Simulation summary

Within r²SCAN with HSE06 band edges, a Si_Al center in Al5C3N [P63/mmc] (lattice site 4e (0, 0, 0.15), growth environment where the defect forms most readily) is found to have an E_f(q = +1, EF = E_VBM) of -1.51 eV and an E_f(q = 0, EF = E_VBM) of 0.79 eV.

Pt2PdGe [Fmmm] was studied in r2SCAN meta-GGA, where its density of states at the Fermi level equals 0.14 per eV per atom.

KLiZnO2 [C2/m] was studied in r2SCAN meta-GGA, where its conduction-band effective mass equals 0.41 m_e.

Within r²SCAN+U, BaCrP2O8 [C2/m] is found to have a stiffness coefficient c46 of 1.7 GPa.

Within r2SCAN meta-GGA, Ti12PO4N12 [I-43m] is found to have a shear modulus of elasticity of 149 GPa and an E-modulus of 365 GPa.

Within r²SCAN with spin–orbit coupling, conduction electrons in CaBaAs2O7 [P-1] is found to have a peak τ-scaled power factor σS²/τ at 300 K of 2.9 ×10¹⁰ W/(m K² s), a peak τ-scaled power factor σS²/τ at 600 K of 7.9 ×10¹⁰ W/(m K² s) and a peak τ-scaled power factor σS²/τ at 900 K of 14 ×10¹⁰ W/(m K² s).

A dilute N solute in TiTaC2 [P4/mmm] was studied in r2SCAN meta-GGA, where its E_sol(N_C) equals -2.39 eV, its enthalpy of solution of N substituting for C at the solubility limit equals 0.20 eV and its relaxation volume of N on the C site equals -1.0 Å^3.

GaIrMg3 [Pmmn] was studied in r2SCAN meta-GGA, where its plasma frequency ωp equals 5.27 eV, its root-mean-square Fermi velocity equals 6.68 ×10⁵ m/s, its λ × ρ0 equals 12.6 ×10⁻¹⁶ Ω m², its minimum plasma energy ħω_p equals 4.43 eV, its largest principal plasma frequency equals 5.98 eV and its electrical resistivity times electron mean free path (ρ·λ) for transport along the best axis equals 9.59 ×10⁻¹⁶ Ω m².